compound; space group; functional; spin magnetization [T]
orthorhombic Cr3Co5; Cmmm, orthorhombic; r2SCAN + spin-orbit coupling; 0.59
trigonal KSrVCl6; P-31c, trigonal; r2SCAN + spin-orbit coupling; 0.09
Fe5Al; Cmmm; r2SCAN + spin-orbit coupling; 2.08
monoclinic TiNi2Pd6; C2/m, monoclinic; r2SCAN + spin-orbit coupling; 0.17